Calculated properties

crystal; symmetry; functional; total spin moment [μB per formula unit]
SrMnBi2; P4/nmm, #129; PBEsol; 0.00